DFT results

Formula	Symmetry	Case	Functional	Remark	Result
TaNb3C2As2	P3m1	on the lattice of TaNb3C2P2	r2SCAN	-	density of states within about 0.2 eV of the Fermi level 0.290 states/eV per atom
ZrNCl on MoSi2N4	-	-	r2SCAN+rVV10 with HSE06 band edges	this method failed a lab check: barrier for holes	hole barrier from the lower sheet into the upper 1.463 eV